We ran r2SCAN on tetragonal Mg<sub>2</sub>N<sub>2</sub>Zn (I4/mmm) and found that its unit cell volume is 118.7 Å³ and its number of atoms in the cell is 10.
We ran HISS on tetragonal FeGaGe (P4/nmm) and found that its unit cell volume is 82.92 Å³ and its number of atoms in the cell is 6.
We ran r2SCAN on rhombohedral O<sub>3</sub>SnTi (R-3c) and found that its unit cell volume (hexagonal axes, Z = 6) is 358.2 Å³.
We ran AM05 on orthorhombic copper monotelluride and found that its unit cell volume is 95.32 Å³, its number of atoms in the cell is 4 and its volume per atom is 23.83 Å³.